Calculated properties

We ran r2SCAN meta-GGA on SrTaO2N [Pc] and found that its electron mass (along b) is 0.33 m_e, its electron mass (along a) is 0.39 m_e and its electron mass (normal to the ab plane) is 3.7 m_e.
We ran r2SCAN meta-GGA on Sn9Au7Sr4 [P-4m2, #115] and found that its density is 9.02 g/cm³, its energy above competing phases is 18 meV/atom, its cohesive energy is 3.57 eV/atom and its states at Fermi level is 0.34 per eV per atom.
When InGeSe [R-3m] is calculated with r2SCAN+rVV10, the vibrational free energy (50 K) is 27 meV/atom, the vibrational free energy (100 K) is 22 meV/atom, the vibrational free energy (200 K) is -1 meV/atom, the vibrational free energy (298 K) is -35 meV/atom, the vibrational free energy (600 K) is -183 meV/atom and the vibrational free energy (1000 K) is -438 meV/atom.
We ran r2SCAN meta-GGA on Ta4CoGe [P4/mcc] and found that its plasma frequency is 2.16 eV, its rms Fermi velocity is 2.23 ×10⁵ m/s, its resistivity times mean free path is 27.1 ×10⁻¹⁶ Ω m², its lowest plasma frequency is 2.02 eV, its highest plasma frequency is 2.42 eV and its resistivity times mean free path along best axis is 25.8 ×10⁻¹⁶ Ω m².
We ran HSE06 hybrid DFT on AlBiS3 [P21/c, #14] and found that its electronic permittivity is 7.18, its refractive index is 2.68, its birefringence is 0.267, its reflectance below the gap is 0.208 and its electronic polarisability is 19.0 Å³ per formula unit.
We ran HSE06 + spin-orbit coupling on electrons in ordered Mg0.5Zn0.5Te [P-4m2, #115] and found that its highest power factor over relaxation time (300 K) is 3.7 ×10¹⁰ W/(m K² s), its highest power factor over relaxation time (600 K) is 14 ×10¹⁰ W/(m K² s) and its highest power factor over relaxation time (900 K) is 34 ×10¹⁰ W/(m K² s).
We ran r2SCAN meta-GGA on Mn2PaSi2C [P4/mmm, #123] and found that its resistivity times mean free path along worst axis is 23.4 ×10⁻¹⁶ Ω m².
We ran HSE06 hybrid DFT on TlLiO [R-3m, #166] and found that its calculated band gap is 2.11 eV.
We ran r2SCAN+rVV10 on SnAg2NaCl8 [P2/m, #10] and found that its electron density of states mass is 6.1 m_e, its effective density of conduction states at 300 K is 3.7e+20 per cm³, its distance to the next conduction band of its spin is 1.60 eV, its hole mass is 9.8 m_e, its hole density of states mass is 11 m_e and its effective density of valence states at 300 K is 9.7e+20 per cm³.
When IrInCaO6 [P-31c, #163] is calculated with r2SCAN meta-GGA, the site moments (Ir) is 0.76 μB and the site moments (O) is 0.12 μB.
When Y8NTe4S3 [R-3m, #166] is calculated with r2SCAN meta-GGA, the volume is 24.1 Å³/atom.
We ran r2SCAN with HSE06 band edges on the V_O defect in Ag6W3O20Te4 [C2/c, #15] (crystallographic site 8f, atomic coordinates (0.21, 0.06, 0.34)) (remark: further charges may be stable) and found that its transition level above valence band (+2/0) is 1.59 eV and its transition level below conduction band (+2/0) is 2.29 eV.
We ran r2SCAN+rVV10 on InPtPdNa2 [Imm2, #44] and found that its density is 7.27 g/cm³, its cohesive energy is 3.39 eV/atom and its states at Fermi level is 0.29 per eV per atom.
When Ge2SiS6 [C2/c, #15] is calculated with derived from AMSET without the carriers' screening of phonons (r2SCAN's bands fitted to HSE06's, with spin-orbit coupling), and from the phonons' Boltzmann equation (r2SCAN+rVV10), the peak figure of merit with holes at 600 K for the lattice scaled from 300 K is 0.173.
We ran HSE06 hybrid DFT on ordered AuGa0.25Al0.75 [P4/mmm, #123] (remark: doubtful: it includes the strain energy of another functional's geometry) and found that its formation energy is -0.18 eV/atom.
When nickel perchlorate (Ni(ClO4)2) [R-3, #148] is calculated with r2SCAN+rVV10, the rms displacement at 298 K (Ni, c) is 0.109 Å, the rms displacement at 298 K (Ni, perpendicular to c) is 0.093 Å, the rms displacement at 298 K (Cl, c) is 0.100 Å, the rms displacement at 298 K (Cl, perpendicular to c) is 0.092 Å, the rms displacement at 298 K (O, c) is 0.130 Å and the rms displacement at 298 K (O, perpendicular to c) is 0.117 Å.